Task: estimate the DFT (r2SCAN) result for LiAgCaCl4 (Imma).
Answer: average electron effective mass 0.48 m0